* K2Cu2TiS4 (P42/mcm): r2SCAN meta-GGA average partial charge on potassium by Bader partitioning 0.83 e, average partial charge on copper by Bader partitioning 0.46 e, average partial charge on titanium by Bader partitioning 1.69 e, average partial charge on sulfur by Bader partitioning -1.07 e
* C₄H₄ClN₃ (P2₁/c): r2SCAN+rVV10 average partial charge on carbon by Bader partitioning 0.45 e, average partial charge on hydrogen by Bader partitioning 0.30 e, average partial charge on nitrogen by Bader partitioning -0.92 e, average partial charge on chlorine by Bader partitioning -0.24 e
* Sr₂CuHfSe₅ (strontium copper hafnium selenide) (Cmc2₁): r2SCAN+rVV10 average partial charge on strontium by Bader partitioning 1.51 e, average partial charge on copper by Bader partitioning 0.41 e, average partial charge on hafnium by Bader partitioning 2.10 e, average partial charge on selenium by Bader partitioning -1.10 e
* Tc2P3 (C2/m): r2SCAN meta-GGA average partial charge on technetium by Bader partitioning 0.43 e, average partial charge on phosphorus by Bader partitioning -0.29 e
* BaCaRh2In4 (Amm2): r2SCAN meta-GGA average partial charge on barium by Bader partitioning 1.13 e, average partial charge on calcium by Bader partitioning 1.39 e, average partial charge on rhodium by Bader partitioning -1.16 e, average partial charge on indium by Bader partitioning -0.05 e
* MgSb₂H₄F₁₆ (P1̄): r2SCAN+rVV10 average partial charge on magnesium by Bader partitioning 1.81 e, average partial charge on antimony by Bader partitioning 3.42 e, average partial charge on hydrogen by Bader partitioning 0.77 e, average partial charge on fluorine by Bader partitioning -0.73 e
* CsTlPbBr₆ (cesium thallium lead bromide) (P312): r2SCAN+rVV10 average partial charge on cesium by Bader partitioning 0.87 e, average partial charge on thallium by Bader partitioning 1.18 e, average partial charge on lead by Bader partitioning 1.21 e, average partial charge on bromine by Bader partitioning -0.54 e
* NaLi6BiO6 (R-3m): r2SCAN meta-GGA average partial charge on sodium by Bader partitioning 0.89 e, average partial charge on lithium by Bader partitioning 0.88 e, average partial charge on bismuth by Bader partitioning 2.54 e, average partial charge on oxygen by Bader partitioning -1.45 e
* Cs3NaBe2F8 (P-3m1): r2SCAN meta-GGA average partial charge on cesium by Bader partitioning 0.92 e, average partial charge on sodium by Bader partitioning 0.91 e, average partial charge on beryllium by Bader partitioning 1.78 e, average partial charge on fluorine by Bader partitioning -0.90 e
* Mg₃Rh₅P₂ (magnesium rhodium phosphide) (P4/mbm): r2SCAN meta-GGA average partial charge on magnesium by Bader partitioning 1.62 e, average partial charge on rhodium by Bader partitioning -0.89 e, average partial charge on phosphorus by Bader partitioning -0.20 e
* intermetallic Ca₃Pt₂Al₂ (Pbcm): r2SCAN meta-GGA average partial charge on calcium by Bader partitioning 1.36 e, average partial charge on platinum by Bader partitioning -2.75 e, average partial charge on aluminum by Bader partitioning 0.72 e
* C₁₁H₈FNO (P1̄): r2SCAN+rVV10 average partial charge on carbon by Bader partitioning 0.20 e, average partial charge on hydrogen by Bader partitioning 0.13 e, average partial charge on oxygen by Bader partitioning -1.21 e, average partial charge on nitrogen by Bader partitioning -1.34 e, average partial charge on fluorine by Bader partitioning -0.70 e